Calculated properties

Calculations on orthorhombic AlLa3 (space group Pmmn, no. 59) with r2SCAN meta-GGA yield a reflectance (450 nm) of 66 %, a reflectance (550 nm) of 67 %, a reflectance (633 nm) of 65 % and a reflectance (650 nm) of 65 %.
With r2SCAN meta-GGA, we obtain for monoclinic Mg2PdSr2 (space group C2/c, no. 15) a reflectance (450 nm) of 52 %, a reflectance (550 nm) of 64 %, a reflectance (633 nm) of 70 % and a reflectance (650 nm) of 70 %.
Calculations on hexagonal AlLaNi4 (space group P-6m2, no. 187) with r2SCAN meta-GGA yield a reflectance (450 nm) of 50 %, a reflectance (550 nm) of 58 %, a reflectance (633 nm) of 61 % and a reflectance (650 nm) of 61 %.
Calculations on tetragonal CuIr4Sc5 (space group P4/mmm, no. 123) with r2SCAN meta-GGA yield a reflectance (450 nm) of 33 %, a reflectance (550 nm) of 52 %, a reflectance (633 nm) of 65 % and a reflectance (650 nm) of 66 %.
With r2SCAN meta-GGA, we obtain for tetragonal CoPt2Rh (space group P4mm, no. 99) a reflectance (450 nm) of 68 %, a reflectance (550 nm) of 73 %, a reflectance (633 nm) of 76 % and a reflectance (650 nm) of 76 %.
With r2SCAN meta-GGA, we obtain for tetragonal AgCu3 (space group P4/mmm, no. 123) a reflectance (450 nm) of 59 %, a reflectance (550 nm) of 67 %, a reflectance (633 nm) of 78 % and a reflectance (650 nm) of 81 %.
With r2SCAN meta-GGA, we obtain for cubic AgMg4Pd (space group F-43m, no. 216) a reflectance (450 nm) of 75 %, a reflectance (550 nm) of 77 %, a reflectance (633 nm) of 78 % and a reflectance (650 nm) of 78 %.
Calculations on tetragonal Ga4MgPd2 (space group P4_2/mnm, no. 136) with r2SCAN meta-GGA yield a reflectance (450 nm) of 66 %, a reflectance (550 nm) of 68 %, a reflectance (633 nm) of 67 % and a reflectance (650 nm) of 66 %.
With r2SCAN meta-GGA, we obtain for hexagonal C2Hf4SiSn (space group P-6m2, no. 187) a reflectance (450 nm) of 49 %, a reflectance (550 nm) of 47 %, a reflectance (633 nm) of 48 % and a reflectance (650 nm) of 49 %.
Calculations on orthorhombic Au6Li5Sn (space group Immm, no. 71) with r2SCAN meta-GGA yield a reflectance (450 nm) of 73 %, a reflectance (550 nm) of 75 %, a reflectance (633 nm) of 76 % and a reflectance (650 nm) of 76 %.
Calculations on rhombohedral Ag3STe (space group R-3, no. 148) with r2SCAN meta-GGA yield a reflectance (450 nm) of 37 %, a reflectance (550 nm) of 33 %, a reflectance (633 nm) of 28 % and a reflectance (650 nm) of 26 %.
With r2SCAN meta-GGA, we obtain for tetragonal Ni5TeZn (space group P4/mmm, no. 123) a reflectance (450 nm) of 55 %, a reflectance (550 nm) of 66 %, a reflectance (633 nm) of 69 % and a reflectance (650 nm) of 69 %.
With r2SCAN meta-GGA, we obtain for hexagonal BaSnZn (space group P6_3/mmc, no. 194) a reflectance (450 nm) of 39 %, a reflectance (550 nm) of 37 %, a reflectance (633 nm) of 50 % and a reflectance (650 nm) of 51 %.
Calculations on Y2RuZn (space group Fm-3m) with r2SCAN meta-GGA yield a reflectance (450 nm) of 49 %, a reflectance (550 nm) of 44 %, a reflectance (633 nm) of 46 % and a reflectance (650 nm) of 45 %.
With r2SCAN meta-GGA, we obtain for Sc2Ga2Sn (space group P4/mbm) a reflectance (450 nm) of 55 %, a reflectance (550 nm) of 57 %, a reflectance (633 nm) of 54 % and a reflectance (650 nm) of 53 %.
Calculations on tetragonal Cu3PdPt12 (space group P4/mmm, no. 123) with r2SCAN meta-GGA yield a reflectance (450 nm) of 68 %, a reflectance (550 nm) of 74 %, a reflectance (633 nm) of 75 % and a reflectance (650 nm) of 76 %.
With r2SCAN meta-GGA, we obtain for orthorhombic Rh5Zn (space group Cmmm, no. 65) a reflectance (450 nm) of 73 %, a reflectance (550 nm) of 75 %, a reflectance (633 nm) of 76 % and a reflectance (650 nm) of 77 %.
Calculations on ZrTiN (space group C2/m) with r2SCAN meta-GGA yield a reflectance (450 nm) of 44 %, a reflectance (550 nm) of 48 %, a reflectance (633 nm) of 49 % and a reflectance (650 nm) of 49 %.
With r2SCAN meta-GGA, we obtain for Sr3Pd2Zn2P4 (space group P-3m1) a reflectance (450 nm) of 30 %, a reflectance (550 nm) of 31 %, a reflectance (633 nm) of 34 % and a reflectance (650 nm) of 34 %.
With r2SCAN meta-GGA, we obtain for FeIr3Al4 (space group I4/mmm) a reflectance (450 nm) of 39 %, a reflectance (550 nm) of 44 %, a reflectance (633 nm) of 44 % and a reflectance (650 nm) of 44 %.
With r2SCAN meta-GGA, we obtain for Y2Pt4GaGe3 (space group P-4m2) a reflectance (450 nm) of 41 %, a reflectance (550 nm) of 44 %, a reflectance (633 nm) of 53 % and a reflectance (650 nm) of 54 %.
Calculations on Pd2MnAl (space group P4/mmm) with r2SCAN meta-GGA yield a reflectance (450 nm) of 51 %, a reflectance (550 nm) of 47 %, a reflectance (633 nm) of 48 % and a reflectance (650 nm) of 51 %.
Calculations on Ni2AuAl (space group P4/mmm) with r2SCAN meta-GGA yield a reflectance (450 nm) of 52 %, a reflectance (550 nm) of 58 %, a reflectance (633 nm) of 63 % and a reflectance (650 nm) of 64 %.
With r2SCAN meta-GGA, we obtain for orthorhombic Ba3Sn4Zn4 (space group Immm, no. 71) a reflectance (450 nm) of 50 %, a reflectance (550 nm) of 55 %, a reflectance (633 nm) of 52 % and a reflectance (650 nm) of 52 %.